DFT results

HSE06 with spin-orbit coupling run on monoclinic Ge(TeO3)2 (P2_1/c) finished: ΔE_g (smallest vertical gap minus band gap, HSE06 with SOC) = 0.08 eV, decrease in the HSE06 bandgap on including SOC = 0.08 eV